DFT results

## orthorhombic CoFe [#65]
DFT (PBEsol) results
unit cell volume: 43.51 Å³
number of formula units Z: 2

## trigonal PbNiTeO6 [#149]
r2SCAN+U results
unit cell volume: 119.3 Å³
number of atoms in the cell: 9

## rhombohedral copper aluminum ditelluride (CuAlTe2) [#160]
HSE06 hybrid DFT results
unit cell volume (hexagonal axes, 12 atoms): 333.6 Å³

## orthorhombic AgAsSe3 [#61]
r2SCAN+rVV10 results
unit cell volume: 1016 Å³
number of atoms in the cell: 40

## trigonal barium zinc oxysulfide (BaZnOS) [#156]
DFT (PBEsol) results
unit cell volume (4 atoms): 83.22 Å³

## triclinic Co2V3W(PO4)6 [#1]
r2SCAN+U results
unit cell volume (Z = 1): 439.9 Å³

## CuAl2 [P4/mmm]
DFT (PBE) results
unit cell volume (Z = 1): 49.81 Å³
volume per atom: 16.60 Å³

## cubic perovskite yttrium orthoaluminate
DFT (PBE) results
unit cell volume (5 atoms): 51.37 Å³
volume per atom: 10.27 Å³

## orthorhombic Ti2CoNi3Al10 [#38]
HSE12s results
unit cell volume: 432.3 Å³
number of atoms in the cell: 32

## monoclinic Bi3Se2S2 [#12]
r2SCAN+rVV10 results
unit cell volume (14 atoms): 410.3 Å³

## rhombohedral GaSnGeP [#160]
HSE06 hybrid DFT results
unit cell volume (hexagonal axes): 295.1 Å³
number of formula units Z: 3
volume per atom: 24.59 Å³

## KLaRu2O6 [P4/mmm]
DFT (PBEsol) results
unit cell volume (Z = 1): 119.2 Å³
volume per atom: 11.92 Å³

## Dion–Jacobson layered perovskite rubidium calcium niobate
MACE-MPA-0 (machine-learned potential) results
unit cell volume: 240.2 Å³
number of atoms in the cell: 16

## FeSi-type ruthenium monosilicide [#198]
r2SCAN meta-GGA results
unit cell volume: 104.4 Å³
number of formula units Z: 4

## β-bismuth(III) oxide
PET-MAD-S 1.6+D3(BJ) (machine-learned potential) results
unit cell volume: 338.2 Å³
number of formula units Z: 4

## rhombohedral sodium yttrium fluoride (NaYF4) [#166]
vdW-DF results
unit cell volume (hexagonal axes): 267.9 Å³
number of atoms in the cell: 18

## tetragonal BaLaMgO2(BO3) [#100]
r2SCAN meta-GGA results
unit cell volume (Z = 2): 235.8 Å³
volume per atom: 13.10 Å³

## triclinic In4As2S3 [#1]
r2SCAN+rVV10 results
unit cell volume (18 atoms): 498.1 Å³

## wurtzite cadmium telluride [#186]
DFT (PBEsol) results
unit cell volume: 136.9 Å³
number of formula units Z: 2

## monoclinic MgCdZn2O4 [#6]
MACE-MPA-0 (machine-learned potential) results
unit cell volume: 214.1 Å³
number of atoms in the cell: 16
volume per atom: 13.38 Å³

## ZnMoO4 [C2/m]
r2SCAN+U+rVV10 results
unit cell volume: 635.5 Å³
number of formula units Z: 8

## hexagonal LaHg2 [#191]
r2SCAN meta-GGA results
unit cell volume: 79.62 Å³
number of formula units Z: 1

## orthorhombic Zr3O5Se [#59]
r2SCAN+rVV10 results
unit cell volume: 233.8 Å³
number of formula units Z: 2

## hexagonal TiSi2C3 [#186]
PET-MAD-S 1.6 (machine-learned potential) results
unit cell volume (12 atoms): 134.7 Å³